Simulation summary

Compound	Space group	System	Method	Remark	Result
Dy2O3	Ia-3	Zr on Dy's site, site 8a at 0 0 0	r2SCAN with HSE06 band edges	further charges may be stable	zero phonon line (hole capture at charge 0) 4.52 eV; relaxation energy (hole capture at charge 0) 1.04 eV; mean phonon energy (hole capture at charge 0) 62 meV; lower bound on the Huang Rhys factor (hole capture at charge 0) 16.8; classical barrier to nonradiative capture (hole capture at charge 0) 2.93 eV; emission peak if radiative (hole capture at charge 0) 3.48 eV
SrZnO2	P3121	at 300 K	DFT-r2SCAN	-	frequency below which heat is carried (50%) 75 cm-1; frequency below which heat is carried (90%) 168 cm-1
cubic Bi6 O19 Sr4	I23, No. 197	-	DFT-r2SCAN	-	shear modulus 30.9 GPa; Young's modulus 78.0 GPa; Poisson ratio 0.26; density 6.91 g/cm³; hydrostatic bulk modulus 54.5 GPa; universal anisotropy index 1.7
SrSc2O4	Cmcm	at 300 K	DFT-r2SCAN	-	cubic forces at classical thermal displacements percent of harmonic 14; four phonon percent of heat carrying phonons scattering 6; tunnelling percent of conductivity 5
orthorhombic B4 Cr3	Immm, No. 71	-	DFT-r2SCAN	-	elastic constant (C11) 552 GPa; elastic constant (C12) 126 GPa; elastic constant (C13) 88.0 GPa; elastic constant (C22) 275 GPa; elastic constant (C23) 96.8 GPa; elastic constant (C33) 584 GPa
rhombohedral Bi1 Rh8 Y3	R3m, No. 160	-	DFT-r2SCAN	-	states at Fermi level with spin-orbit coupling 0.54 per eV per atom
monoclinic As1 Ba6 Sb2 Te1	P2_1/c, No. 14	-	r2SCAN+rVV10	-	electrons per atom (filled shells, Te 5p) 5.4; band centre from the Fermi level (filled shells, Te 5p) -3.38 eV
monoclinic Nd1 Rb3 S6 Y2	C2/m, No. 12	-	r2SCAN+rVV10 shifted to the HSE06 gap	-	refractive index at long wavelengths 2.14; electronic permittivity 4.59; refractive index at 589 nm 2.24; birefringence at long wavelengths 0.088; birefringence at 589 nm 0.111; Abbe number 15